Calculated properties

BaPbSn2O6 (Imm2), temperature: 300, carriers: electrons, doping: 19
functional: AMSET in r2SCAN with spin-orbit coupling
μe (AMSET, 300 K): 61 cm²/(V s)
S (AMSET, ne = 10¹⁹ cm⁻³, T = 300 K): -117 μV/K

Lu2O2Se (lutetium oxyselenide) (P-3m1), temperature: 300, carriers: electrons, doping: 19
functional: AMSET in r2SCAN with spin-orbit coupling
μe (AMSET, 300 K): 64 cm²/(V s)
S (AMSET, ne = 10¹⁹ cm⁻³, T = 300 K): -205 μV/K
maximum n-type power factor at 300 K (AMSET): 15.3 μW/(cm K²)

Ba2Mg2SnN4 (Ibam), temperature: 300, bands: hse06, carriers: electrons, doping: 19
functional: AMSET (r2SCAN's bands fitted to HSE06's, with spin-orbit coupling)
μe (AMSET, 300 K): 45 cm²/(V s)
electron mobility μe at 300 K along the second-highest-mobility axis (AMSET): 43 cm²/(V s)
polar optical phonon (POP) fraction of intrinsic electron scattering at 300 K: 100 %
Fröhlich scattering rate for electrons in the pristine material at 300 K: 121.1 per ps
AMSET-calculated mobility at 300 K for an electron concentration of 10¹⁹ cm⁻³: 114 cm²/(V s)
σ (AMSET, ne = 10¹⁹ cm⁻³, T = 300 K): 183 S/cm

Li2SnTeO6 (R3), temperature: 300, carriers: electrons, doping: 19
functional: AMSET in r2SCAN with spin-orbit coupling
μe (AMSET, 300 K): 77 cm²/(V s)
S (AMSET, ne = 10¹⁹ cm⁻³, T = 300 K): -167 μV/K
maximum n-type power factor at 300 K (AMSET): 3.7 μW/(cm K²)

K2NiF4-type barium orthoplumbate, temperature: 300, carriers: electrons, doping: 19
functional: AMSET in r2SCAN with spin-orbit coupling
μe (AMSET, 300 K): 32 cm²/(V s)
S (AMSET, ne = 10¹⁹ cm⁻³, T = 300 K): -166 μV/K
maximum n-type power factor at 300 K (AMSET): 3.3 μW/(cm K²)